{"formula": "Co₃Fe₅", "sg": "No. 229", "xc": "phonons alone in PBEsol, with the spins held in order, at 300 K", "electronic mean free path ℓ (300 K, phonon scattering only) [nm]": 54.2, "resistivity due to electron-phonon scattering at 300 K [uOhm cm]": 2.77}